Calculated properties

formula & symmetry & case & method & remark & result \\
\hline
Ba$_{2}$O$_{6}$SnTi & Fm$\bar{3}$m, No. 225 & vacancy on the titanium sublattice (V$_{Ti}$) & r2SCAN with HSE06 band edges & - & number of unpaired electrons in the +2 charge state 0.00; number of unpaired electrons in the +1 charge state 1; number of unpaired electrons in the 0 charge state 0.00; number of unpaired electrons in the -4 charge state 0.00 \\
IrPdTi$_{6}$ & I4/mmm, No. 139 & - & r²SCAN & - & 3d-projected local density of states at the Fermi level per eV per titanium atom 1.11; 5d-projected local density of states at the Fermi level per eV per iridium atom 0.27; 4d-projected local density of states at the Fermi level per eV per palladium atom 0.19 \\
F$_{6}$MgTi & R$\bar{3}$, No. 148 & gallium at the titanium position (Ga$_{Ti}$), 1/4 substitution & PET-OMat-S (machine-learned potential) & - & substitution energy 6.83 eV \\
AlMg$_{16}$Sr$_{2}$ & R3m, No. 160 & - & r²SCAN & - & d$_{NN}$(Mg–Al) 2.92 Å; Mg–Mg nearest-neighbor distance 2.99 Å; d$_{NN}$(Sr–Al) 3.55 Å; d$_{NN}$(Sr–Mg) 3.69 Å \\
PuBO3 & P21/m & - & r2SCAN shifted to the HSE06 gap & - & static index of refraction (electronic only) 1.89; optical dielectric constant 3.56; RI at 589 nm 1.93; static electronic birefringence 0.108; birefringence at 589 nm 0.119; Abbe coefficient 25 \\
ErRhSn & P-62m & - & r²SCAN & - & imaginary part of the interband dielectric function at 3 eV 15; imaginary part of the interband dielectric function at 5 eV 9.4 \\
Sc4Ni3Au & R-3m & - & r²SCAN & - & optical reflectivity R at 450 nm 36 %; optical reflectivity R at 550 nm 34 %; optical reflectivity R at 633 nm 39 %; optical reflectivity R at 650 nm 41 % \\
LiO$_{2}$Rb$_{5}$Te & P4/mmm, No. 123 & vacancy on the rubidium sublattice (V$_{Rb}$), 1a site at x = 0, y = 0, z = 0, growth conditions giving the lowest defect formation energy & r2SCAN+rVV10 with HSE06 band edges & further charges may be stable & defect formation energy at mid-gap 1.44 eV \\